Calculated properties

## LaMg2Ga6 in No. 191
r2SCAN meta-GGA results
DOS at EF: 0.36 per eV per atom

## InAl2GaAs2Sb2 in No. 6
PET-OMAD-S (machine-learned potential) results
bulk modulus B: 54 GPa

## SrCu3Mn4O12 in No. 204
r2SCAN+U results
volume: 9.5 Å³/atom

## Sr2Ag2SeSF2 in No. 99
r2SCAN meta-GGA results
largest thickness-shear coupling k²: 0.1 %
largest effective e31 of a substrate-clamped film: 0.08 C/m2
maximum thin-film energy harvesting figure of merit: 0.05 GPa

## Cu (001)/Nb2O5 (111) stack
r2SCAN+rVV10 with HSE06 band edges results
Schottky barrier height for electrons: 0.47 eV

## ZnSb2F8 in No. 12
r2SCAN+rVV10 results
theoretical density: 4.93 g/cm^3
energy above the convex hull of competing phases: 23 meV per atom
E_coh: 3.79 eV per atom

## Mn3Cr5Fe3Si5 in No. 160
PBEsol+DMFT results
largest screened d-shell local moment in the paramagnetic phase: 2.651 μ_B
max. d-shell μ_inst: 3.022 μ_B

## CoFePtNi in No. 99
DFT (PBEsol) results
formation enthalpy: 0.02 eV per atom

## CaSiTeO6 in No. 182
HSE06 hybrid DFT results
a-axis lattice thermal conductivity at 300 K (BTE, HSE06): 20.38 W m-1 K-1
lattice thermal conductivity along the b axis at 300 K from the Boltzmann transport equation with HSE06: 20.38 W m-1 K-1
component of the lattice thermal conductivity tensor along c at 300 K (DFT-HSE06, BTE): 6.53 W m-1 K-1
phonon MFP at 50% of cumulative κL at 300 K from the HSE06 Boltzmann transport equation: 63.1 nm
average lattice thermal conductivity without isotope scattering at 300 K from the Boltzmann transport equation using HSE06: 16.11 W m-1 K-1
Γ_4ph/Γ_total of heat-carrying modes (300 K, BTE, HSE06): 4.0 %

## InSe (0001) [P63/mmc]/Na2PtO2 (001) heterointerface
r2SCAN+rVV10 with HSE06 band edges results
hole barrier from InSe into Na2PtO2: -0.74 eV
electron barrier from Na2PtO2 into InSe: -2.81 eV

## amorphous ZrO2, nitrogen substitutional on oxygen, mean of the individual site values
r2SCAN meta-GGA results
remark: the same calculation in HSE06 failed its lab check; a learned potential made the glass
(+/0) donor level above the valence band: 1.68 eV
(0/-) acceptor level above the valence band: 1.23 eV
(+/-) transition level above the valence band: 1.45 eV

## CeHf7O16 in No. 1, conduction electrons
HSE06 + SOC results
remark: The electrons are so heavy that they may hop rather than move in bands, which the calculation assumes
absolute Seebeck coefficient S(T = 600 K) at doping level N = 1e+18 cm⁻³: -851 uV/K
absolute Seebeck coefficient S(T = 600 K) at doping level N = 1e+19 cm⁻³: -653 uV/K
absolute Seebeck coefficient S(T = 600 K) at doping level N = 1e+20 cm⁻³: -454 uV/K
absolute Seebeck coefficient S(T = 600 K) at doping level N = 1e+21 cm⁻³: -255 uV/K

## NaGaSe2 in No. 122
HSE06 hybrid DFT results
electron effective mass: 0.23 mₑ

## Ba2NiTcO6 in No. 166
HSE06 hybrid DFT results
computed Eg^dir: 1.37 eV

## Al2Se3 (aluminium selenide) in No. 44
r2SCAN+rVV10 results
Vzz at the Al nucleus: -1.92 ×10²¹ V/m²
electric field gradient asymmetry η at the aluminum nucleus: 0.10
magnitude of e²qQ/h at the Al site: 6.79 MHz
maximum aluminum nuclear quadrupole resonance (NQR) frequency: 2.03 MHz

## MgCdGe2P4 in No. 82
r2SCAN meta-GGA results
u_rms of Mg along c at 298 K: 0.115 Å
u_rms of Mg perpendicular to c at 298 K: 0.104 Å
u_rms of Cd along c at 298 K: 0.117 Å
u_rms of Cd perpendicular to c at 298 K: 0.108 Å
u_rms of Ge along c at 298 K: 0.084 Å
u_rms of Ge perpendicular to c at 298 K: 0.087 Å

## orthorhombic dicalcium stannide
r2SCAN meta-GGA results
rms atomic displacement of calcium per Cartesian direction at 0 K: 0.058 Å
rms atomic displacement of tin per Cartesian direction at 0 K: 0.043 Å

## Pb6S2SeTe3 in No. 5, neutral sulfur vacancy (site 2 of 2), 36-atom supercell, elemental reference states
r2SCAN+rVV10+SOC results
remark: doubtful: it includes the strain energy of another functional's geometry
E_form: 2.32 eV

## KFeRhS3 in No. 11
r2SCAN meta-GGA results
energy above the convex hull: 35 meV per atom
E_coh: 4.15 eV per atom
theoretical density: 3.94 g/cm^3

## CdAu2Sn in No. 225
PET-OMat-S (machine-learned potential) results
bulk modulus B: 69 GPa

## GaN (10-10) covered by YPb3
r2SCAN meta-GGA results
specific interface energy γi: 0.32 J/m2

## Ti2MnFeRu4 in No. 123
r2SCAN meta-GGA results
largest local moment: 3.49 μ_B
magnetic polarization J: 0.79 T
abs(P(EF)): 57 %
energetic preference for ferromagnetism over the lowest-lying alternative ordering: 21 meV per magnetic atom

## ordered In0.2Al0.8N in No. 119
HSE06 hybrid DFT results
θD from the mean sound velocity: 737.4 K

## CuScTe2 in No. 156
r2SCAN+rVV10 results
energy above the convex hull: 36 meV per atom
E_coh: 4.23 eV per atom
theoretical density: 5.91 g/cm^3
formation energy with SOC: -0.880 eV per atom